Simulation summary

r2SCAN+rVV10 predicts that zirconium tin tungsten nitride (ZrSnW3N6) (P-3) has a unit cell volume of 284.7 Å³ and a number of formula units Z of 2.